First-principles data

Formula	Space group	System	measured	Method	Result
AlB2-type TiB2	P6/mmm	-	standard entropy = 28.5 J/(mol K) (hexagonal, 298 K)	PET-OMAD-S (machine-learned potential)	S(298.15 K) 27.948 J/(mol K)
RbLi6Se3	P-3m1	-	-	PET-MAD, harmonic (on a structure that the potential relaxed and DFT didn't)	upper-to-lower edge frequency ratio of the lowest phonon band gap (machine-learning potential, 1 if no gap) 1.16; MLIP zero-point energy E_ZPE 41.7 meV per atom; vibrational entropy at 298 K from a machine-learning potential 298 J/(mol K); constant-volume heat capacity CV at 298 K (MLIP, harmonic approximation) 222 J/(mol K)
zinc-blende beryllium selenide (BeSe)	-	-	-	PET-OMAD-S (machine-learned potential)	mean coefficient of linear thermal expansion at T = 300 K 7.150 10⁻⁶/K; overall Grueneisen parameter (T = 300 K) 0.839; constant-pressure heat capacity (Cp) at 300 K 39.68 J/(mol K); S(298.15 K) 43.68 J/(mol K)
Th2SnPo	R-3m	temperature: 300	-	PET-MAD, anharmonic (SCPH), at 300 K, on a structure that the potential relaxed and DFT didn't	equilibrium volume at 300 K (SCPH, MLIP) 33.75 Å³ per atom; vibrational entropy at 300 K by SCPH in a learned potential 190.8 J/(mol K)
Na3Cu7S7	R3m	-	-	PET-MAD, harmonic (on a structure that the potential relaxed and DFT didn't)	upper-to-lower edge frequency ratio of the lowest phonon band gap (machine-learning potential, 1 if no gap) 1.11; MLIP zero-point energy E_ZPE 34.2 meV per atom; vibrational entropy at 298 K from a machine-learning potential 547 J/(mol K); constant-volume heat capacity CV at 298 K (MLIP, harmonic approximation) 393 J/(mol K)
calcium chloride (CaCl2)	Fm-3m	-	CaCl2 (Pnnm): linear thermal expansion coefficient = 22.3 10⁻⁶/K (300 to 463 K), standard entropy = 105 J/(mol K) (298 K); CaCl2 (α): heat capacity = 72.8 J/(mol K) (298.15 K)	DFT-LDA	lowest optical phonon frequency at Γ (imaginary shown as negative) 176.4 cm^-1; mean coefficient of linear thermal expansion at T = 300 K 21.86 10⁻⁶/K; overall Grueneisen parameter (T = 300 K) 1.946; constant-pressure heat capacity (Cp) at 300 K 73.56 J/(mol K); S(298.15 K) 100.89 J/(mol K)
Rh2BH	P63/mmc	-	-	a learned potential, harmonic, on a structure that the potential relaxed and DFT didn't	upper-to-lower edge frequency ratio of the lowest phonon band gap (machine-learning potential, 1 if no gap) 1.42; MLIP zero-point energy E_ZPE 65.8 meV per atom; vibrational entropy at 298 K from a machine-learning potential 81.6 J/(mol K)
strontiofluorite (strontium fluoride) (SrF2)	-	-	linear thermal expansion coefficient = 18.04 10⁻⁶/K (CaF2 structure, 298 K, X-ray camera), Grüneisen parameter = 1.637 (fluorite, 295 K), heat capacity = 70.2 J/(mol K) (300 K), standard entropy = 82.13 J/(mol K) (298 K)	PET-OMAD-S (machine-learned potential)	lowest optical phonon frequency at Γ (imaginary shown as negative) 212.4 cm^-1; mean coefficient of linear thermal expansion at T = 300 K 18.92 10⁻⁶/K; overall Grueneisen parameter (T = 300 K) 1.762; constant-pressure heat capacity (Cp) at 300 K 70.20 J/(mol K); S(298.15 K) 82.92 J/(mol K)
IrRh3Al4	Im-3m	-	-	PET-OMAD-S (machine-learned potential)	mean coefficient of linear thermal expansion at T = 300 K 9.120 10⁻⁶/K; overall Grueneisen parameter (T = 300 K) 1.945; constant-pressure heat capacity (Cp) at 300 K 181.28 J/(mol K); S(298.15 K) 206.24 J/(mol K)
Ti2TaGe	P4/mmm	-	-	a learned potential, harmonic, on a structure that the potential relaxed and DFT didn't	upper-to-lower edge frequency ratio of the lowest phonon band gap (machine-learning potential, 1 if no gap) 1.14; MLIP zero-point energy E_ZPE 35.2 meV per atom; vibrational entropy at 298 K from a machine-learning potential 120.4 J/(mol K)
Cs2AgAlC6	Pmm2	-	-	a learned potential, harmonic, at constant volume, on a structure that the potential relaxed and DFT didn't	constant-volume heat capacity CV at 298 K (MLIP, harmonic approximation) 191 J/(mol K)
LiWH4	I41/amd	element: H	-	PET-MAD, harmonic, on a structure that the potential relaxed and DFT didn't	upper-to-lower edge frequency ratio of the lowest phonon band gap (machine-learning potential, 1 if no gap) 1.51; MLIP zero-point energy E_ZPE 167.1 meV per atom; vibrational entropy at 298 K from a machine-learning potential 61.2 J/(mol K); MLIP-predicted mean hydrogen phonon frequency 1235 cm^-1; average spring constant of hydrogen atoms from a machine-learned force field (MLFF) 95 N/m; MLIP-predicted per-axis RMS thermal displacement of H atoms at 0 K 0.1216 Å
BeFeF4	I41/amd	-	-	a learned potential, harmonic, on a structure that the potential relaxed and DFT didn't	upper-to-lower edge frequency ratio of the lowest phonon band gap (machine-learning potential, 1 if no gap) 1.07; MLIP zero-point energy E_ZPE 67.6 meV per atom; vibrational entropy at 298 K from a machine-learning potential 123.0 J/(mol K)
PdIn	Pm-3m	-	melting point = 1285 °C (CsCl type)	PET-MAD, by thermodynamic integration	uMLIP-predicted melting point 1198 K; heat of fusion by a universal potential 27.2 kJ/mol; volume change on fusion calculated with a universal interatomic potential 8.0 %
NaCl-type calcium selenide (CaSe)	-	-	heat capacity = 11.5 cal/(mol K) (298.15 K), standard entropy = 69.9 J/(mol K) (B1, 298 K)	PET-OMAD-S (machine-learned potential)	mean coefficient of linear thermal expansion at T = 300 K 15.14 10⁻⁶/K; overall Grueneisen parameter (T = 300 K) 1.405; constant-pressure heat capacity (Cp) at 300 K 48.54 J/(mol K); S(298.15 K) 70.62 J/(mol K)
rhombohedral barium titanate (BaTiO3)	R3m	-	BaTiO3 (tetragonal, P4mm): standard entropy = 108 J/(mol K)	r2SCAN, harmonic	band-edge frequency ratio f_upper/f_lower of the first phononic bandgap calculated with r2SCAN (1 if no gap exists) 1.14; zero-point energy (r2SCAN) 59.6 meV per atom; r2SCAN phonon entropy Sph(298 K) 105.5 J/(mol K)